Computed values

SG4 gives a (100) film of Ca-Mg-Pd compound CaMgPd (thickness ≈ 14 Å, In substituted for the outermost Mg) a WF of 3.8 eV. r2SCAN predicts that the Mn-Au-Zn compound MnAuZn2 (F-43m) has a magnetisation μ_0M of 0.76 T and a spin polarisation at the Fermi level of -25 %.